DFT results

Compound & Space group & System & Method & Remark & Result \\
\hline
YBi2O4Br & P4/mmm & electron carriers & r²SCAN + SOC & - & largest ratio of power factor to scattering time at 300 K 2.4 ×10¹⁰ W/(m K² s); largest ratio of power factor to scattering time at 600 K 6.5 ×10¹⁰ W/(m K² s); largest ratio of power factor to scattering time at 900 K 11 ×10¹⁰ W/(m K² s) \\
Ag2S (silver sulfide) & Cmcm & electron carriers & HSE06 + SOC & - & largest ratio of power factor to scattering time at 300 K 9.8 ×10¹⁰ W/(m K² s); largest ratio of power factor to scattering time at 600 K 35 ×10¹⁰ W/(m K² s); largest ratio of power factor to scattering time at 900 K 69 ×10¹⁰ W/(m K² s) \\
KBe2(BO3)F2 (KBBF) & R32 & free holes & r²SCAN + SOC & - & largest ratio of power factor to scattering time at 300 K 15 ×10¹⁰ W/(m K² s); largest ratio of power factor to scattering time at 600 K 23 ×10¹⁰ W/(m K² s); largest ratio of power factor to scattering time at 900 K 26 ×10¹⁰ W/(m K² s) \\
antiperovskite Mg3AsN & - & free holes & r²SCAN + SOC & - & largest ratio of power factor to scattering time at 300 K 5.6 ×10¹⁰ W/(m K² s); largest ratio of power factor to scattering time at 600 K 22 ×10¹⁰ W/(m K² s); largest ratio of power factor to scattering time at 900 K 51 ×10¹⁰ W/(m K² s) \\
MgSiAsP & Cc & free holes & HSE06 + SOC & - & maximum PF/τ at 300 K with a Seebeck coefficient of at least 100 μV/K in magnitude 24 ×10¹⁰ W/(m K² s) \\
chalcopyrite magnesium silicon nitride & - & electron carriers & r²SCAN + SOC & - & largest ratio of power factor to scattering time at 300 K 2.7 ×10¹⁰ W/(m K² s); largest ratio of power factor to scattering time at 600 K 7.7 ×10¹⁰ W/(m K² s); largest ratio of power factor to scattering time at 900 K 14 ×10¹⁰ W/(m K² s) \\
La2SiO5 (lanthanum oxyorthosilicate) & C2/c & electron carriers & HSE06 + SOC & - & largest ratio of power factor to scattering time at 300 K 3.3 ×10¹⁰ W/(m K² s); largest ratio of power factor to scattering time at 600 K 8.1 ×10¹⁰ W/(m K² s); largest ratio of power factor to scattering time at 900 K 11 ×10¹⁰ W/(m K² s) \\
Al4GeS7 & Pmn2_1 & free holes & HSE06 + SOC & - & largest ratio of power factor to scattering time at 300 K 14 ×10¹⁰ W/(m K² s); largest ratio of power factor to scattering time at 600 K 16 ×10¹⁰ W/(m K² s); largest ratio of power factor to scattering time at 900 K 16 ×10¹⁰ W/(m K² s) \\
NaNiIO6 & P312 & electron carriers & HSE06 + SOC & - & largest ratio of power factor to scattering time at 300 K 13 ×10¹⁰ W/(m K² s); largest ratio of power factor to scattering time at 600 K 22 ×10¹⁰ W/(m K² s); largest ratio of power factor to scattering time at 900 K 24 ×10¹⁰ W/(m K² s) \\
BaLaGaO4 & P2_12_12_1 & free holes & HSE06 + SOC & - & largest ratio of power factor to scattering time at 300 K 10 ×10¹⁰ W/(m K² s); largest ratio of power factor to scattering time at 600 K 17 ×10¹⁰ W/(m K² s); largest ratio of power factor to scattering time at 900 K 19 ×10¹⁰ W/(m K² s) \\
Y3In3TiS8 & R-3m & holes & HSE06 + SOC & - & largest ratio of power factor to scattering time at 300 K 2.7 ×10¹⁰ W/(m K² s); largest ratio of power factor to scattering time at 600 K 7.5 ×10¹⁰ W/(m K² s); largest ratio of power factor to scattering time at 900 K 14 ×10¹⁰ W/(m K² s) \\
Y3NbO7 & P-1 & holes & HSE06 + SOC & - & largest ratio of power factor to scattering time at 300 K 9.3 ×10¹⁰ W/(m K² s); largest ratio of power factor to scattering time at 600 K 13 ×10¹⁰ W/(m K² s); largest ratio of power factor to scattering time at 900 K 15 ×10¹⁰ W/(m K² s) \\
BiInS & C2/m & free holes & r²SCAN + SOC & The undoped crystal's own electrons and holes change the coefficient by 10 μV/K or more up to 10¹⁹ per cm³ at 600 K and up to 10¹⁹ at 900 K, and the second set's often at heavier doping and lower temperature too. Those values hang on the gap, and on giving electrons and holes the same relaxation time. r2SCAN usually makes a gap too narrow. HSE06 gives these bands a gap of 0.41 eV & largest ratio of power factor to scattering time at 300 K 14 ×10¹⁰ W/(m K² s); largest ratio of power factor to scattering time at 600 K 28 ×10¹⁰ W/(m K² s); largest ratio of power factor to scattering time at 900 K 37 ×10¹⁰ W/(m K² s) \\
AgGaGeSe4 & I-4 & free holes & r²SCAN + SOC & - & largest ratio of power factor to scattering time at 300 K 43 ×10¹⁰ W/(m K² s); largest ratio of power factor to scattering time at 600 K 54 ×10¹⁰ W/(m K² s); largest ratio of power factor to scattering time at 900 K 54 ×10¹⁰ W/(m K² s) \\
BiSbTe3 & P2/m & free holes & r²SCAN + SOC & The undoped crystal's own electrons and holes change the coefficient by 10 μV/K or more up to 10¹⁹ per cm³ at 300 K, up to 10²⁰ at 600 K and up to 10²⁰ at 900 K, and the second set's often at heavier doping and lower temperature too. Those values hang on the gap, and on giving electrons and holes the same relaxation time. r2SCAN usually makes a gap too narrow. HSE06 gives these bands a gap of 0.12 eV & largest ratio of power factor to scattering time at 300 K 21 ×10¹⁰ W/(m K² s); largest ratio of power factor to scattering time at 600 K 36 ×10¹⁰ W/(m K² s) \\
LaP2 (lanthanum diphosphide) & Cc & electron carriers & HSE06 + SOC & - & maximum PF/τ at 300 K with a Seebeck coefficient of at least 100 μV/K in magnitude 3.2 ×10¹⁰ W/(m K² s); maximum PF/τ at 600 K with a Seebeck coefficient of at least 100 μV/K in magnitude 9.7 ×10¹⁰ W/(m K² s) \\
2H-YCuO2 & P63/mmc & holes & r²SCAN + SOC & - & largest ratio of power factor to scattering time at 300 K 40 ×10¹⁰ W/(m K² s); largest ratio of power factor to scattering time at 600 K 56 ×10¹⁰ W/(m K² s); largest ratio of power factor to scattering time at 900 K 59 ×10¹⁰ W/(m K² s) \\
Ho2O2(SO4) & C2/c & electrons & DFT-HSE06 & - & largest ratio of power factor to scattering time at 300 K 5.1 ×10¹⁰ W/(m K² s); largest ratio of power factor to scattering time at 600 K 14 ×10¹⁰ W/(m K² s); largest ratio of power factor to scattering time at 900 K 22 ×10¹⁰ W/(m K² s) \\
LiSr2ReO6 & I4/m & holes & HSE06 + SOC & - & largest ratio of power factor to scattering time at 300 K 32 ×10¹⁰ W/(m K² s); largest ratio of power factor to scattering time at 600 K 48 ×10¹⁰ W/(m K² s); largest ratio of power factor to scattering time at 900 K 54 ×10¹⁰ W/(m K² s) \\
α-thorium tetrachloride & - & free holes & HSE06 + SOC & - & largest ratio of power factor to scattering time at 300 K 4.6 ×10¹⁰ W/(m K² s); largest ratio of power factor to scattering time at 600 K 12 ×10¹⁰ W/(m K² s); largest ratio of power factor to scattering time at 900 K 19 ×10¹⁰ W/(m K² s) \\
CuPt2S4 & P2/m & electron carriers & HSE06 + SOC & - & largest ratio of power factor to scattering time at 300 K 13 ×10¹⁰ W/(m K² s); largest ratio of power factor to scattering time at 600 K 40 ×10¹⁰ W/(m K² s); largest ratio of power factor to scattering time at 900 K 67 ×10¹⁰ W/(m K² s) \\
CdC2H3PO3·H2O & Pmn21 & holes & r²SCAN + SOC & - & largest ratio of power factor to scattering time at 300 K 5.8 ×10¹⁰ W/(m K² s); largest ratio of power factor to scattering time at 600 K 15 ×10¹⁰ W/(m K² s); largest ratio of power factor to scattering time at 900 K 20 ×10¹⁰ W/(m K² s) \\
ZrSnO4 & Cmmm & electrons & r²SCAN + SOC & - & largest ratio of power factor to scattering time at 300 K 2.6 ×10¹⁰ W/(m K² s); largest ratio of power factor to scattering time at 600 K 7.3 ×10¹⁰ W/(m K² s); largest ratio of power factor to scattering time at 900 K 13 ×10¹⁰ W/(m K² s) \\
Ag3AsS4 (silver thioarsenate) & Pmn2_1 & electron carriers & r²SCAN + SOC & The undoped crystal's own electrons and holes change the coefficient by 10 μV/K or more up to 10¹⁸ per cm³ at 900 K, and the second set's often at heavier doping and lower temperature too. Those values hang on the gap, and on giving electrons and holes the same relaxation time. r2SCAN usually makes a gap too narrow. HSE06 gives these bands a gap of 1.56 eV & largest ratio of power factor to scattering time at 300 K 1.6 ×10¹⁰ W/(m K² s); largest ratio of power factor to scattering time at 600 K 5.2 ×10¹⁰ W/(m K² s); largest ratio of power factor to scattering time at 900 K 9.6 ×10¹⁰ W/(m K² s) \\